First-principles data

Task: estimate the PET-MAD-S 1.6 (machine-learned potential) result for Ag2FBr [P4/mmm].
Answer: cell volume V 79.39 Å³ and number of formula units Z 1

Q: What does r2SCAN meta-GGA give for Ti4V2In3C3 [C2/c, monoclinic]?
A: The cell volume V (48 atoms) is 689.8 Å³ and the volume per atom is 14.37 Å³.

Task: estimate the PET-OMAD-S (machine-learned potential) result for zinc-blende InP [F-43m].
Answer: cell volume V 203.3 Å³ and number of formula units Z 4

Q: What does r2SCAN meta-GGA give for YAgF4 [I41/amd, tetragonal]?
A: The cell volume V is 338.9 Å³ and the number of atoms in the cell is 24.

Q: What does r2SCAN meta-GGA give for rubidium hexafluoridobromate(V) (RbBrF6) [R-3m, rhombohedral]?
A: The cell volume V (hexagonal axes) is 395.0 Å³ and the number of atoms in the cell is 24.

Q: What does BEEF-vdW give for TiAu2Zn2 [Cmcm, orthorhombic]?
A: The cell volume V is 334.1 Å³ and the number of formula units Z is 4.

Task: estimate the SevenNet-l3i5 (machine-learned potential) result for Sr2FeNiO6 [P4/mmm, tetragonal].
Answer: cell volume V (Z = 1) 119.1 Å³ and volume per atom 11.91 Å³

Task: estimate the DFT (PBE) result for K2PdH2 [Immm, orthorhombic].
Answer: cell volume V 189.3 Å³ and number of atoms in the cell 10

Task: estimate the MACE-MPA-0 (machine-learned potential) result for Ru2IrAg [Pmmm, orthorhombic].
Answer: cell volume V 59.19 Å³ and number of formula units Z 1

Task: estimate the r2SCAN meta-GGA result for Hg2TeS [P4/mmm, tetragonal].
Answer: cell volume V (4 atoms) 99.86 Å³

Task: estimate the r2SCAN meta-GGA result for Mn2Co5SiB2 [P4/mbm, tetragonal].
Answer: cell volume V 197.0 Å³, number of formula units Z 2 and volume per atom 9.850 Å³

Task: estimate the DFT (PBEsol) result for Cu3Pt2Ag4 [Fmm2, orthorhombic].
Answer: cell volume V (Z = 4) 524.1 Å³

Task: estimate the r2SCAN meta-GGA result for pyrite-type platinum diantimonide.
Answer: cell volume V 275.0 Å³ and number of formula units Z 4

Task: estimate the r2SCAN+rVV10 result for LiSbTe2 [R-3m, rhombohedral].
Answer: cell volume V (hexagonal axes, Z = 3) 337.9 Å³

Q: What does r2SCAN+U give for CrHF2 [I41/amd, tetragonal]?
A: The cell volume V is 469.4 Å³, the number of formula units Z is 8 and the volume per atom is 14.67 Å³.

Q: What does r2SCAN meta-GGA give for V6GaSi [Pm-3, cubic]?
A: The cell volume V is 104.9 Å³ and the number of formula units Z is 1.

Q: What does r2SCAN meta-GGA give for Cs2Rh2Sn3O10 [C2/m]?
A: The cell volume V (34 atoms) is 478.0 Å³.

Task: estimate the PBEsol+D3(BJ) result for La2O2BrI [P4mm] (remark: doubtful: it relaxed to a cell whose proportions differ from the given one's by over 8%).
Answer: cell volume V 130.2 Å³ and number of formula units Z 1

Task: estimate the PET-OMAD-S (machine-learned potential) result for ScGaAl2N4 [P-42m, tetragonal].
Answer: cell volume V (8 atoms) 92.81 Å³ and volume per atom 11.60 Å³

Task: estimate the HSEsol result for LaAu3 [P63/mmc, hexagonal].
Answer: cell volume V (8 atoms) 174.5 Å³

Q: What does r2SCAN meta-GGA give for CoNi14In [Amm2, orthorhombic]?
A: The cell volume V (Z = 2) is 355.5 Å³ and the volume per atom is 11.11 Å³.

Task: estimate the r2SCAN meta-GGA result for La3Si4 [Immm].
Answer: cell volume V 335.7 Å³ and number of formula units Z 2

Task: estimate the r2SCAN+rVV10 result for K3Sc2NpTe6 [C2/m, monoclinic].
Answer: cell volume V (Z = 2) 806.6 Å³

Task: estimate the r2SCAN meta-GGA result for lithium fluoride (LiF) [P63/mmc, hexagonal].
Answer: cell volume V 31.92 Å³ and number of atoms in the cell 4

Q: What does SevenNet-0 (machine-learned potential) give for Cd2Fe3Si [R-3m, rhombohedral]?
A: The cell volume V (hexagonal axes, Z = 3) is 261.6 Å³ and the volume per atom is 14.54 Å³.

Task: estimate the HSE06+D3(BJ) result for sulfurous anhydride (SO2) [P212121, orthorhombic].
Answer: cell volume V (Z = 4) 217.3 Å³

Q: What does DFT (PBEsol) give for Al6Sb5As [Pm, monoclinic]?
A: The cell volume V is 338.4 Å³, the number of formula units Z is 1 and the volume per atom is 28.20 Å³.

Q: What does r2SCAN meta-GGA give for HfTaPt4 [Cmmm, orthorhombic]?
A: The cell volume V is 199.4 Å³ and the number of formula units Z is 2.

Q: What does r2SCAN+rVV10 give for Ti2ZrMoSe8 [C2/m]?
A: The cell volume V (Z = 2) is 546.7 Å³.

Q: What does DFT (PBEsol) give for La6PSb5 [C2/m]?
A: The cell volume V (24 atoms) is 776.6 Å³.

Q: What does DFT (PBEsol) give for In3Al2NSb4 [R3m, rhombohedral]?
A: The cell volume V (hexagonal axes, Z = 3) is 853.9 Å³.

Q: What does r2SCANh give for Sr24CrW7O48 [P-1, triclinic]?
A: The cell volume V (Z = 1) is 1126 Å³.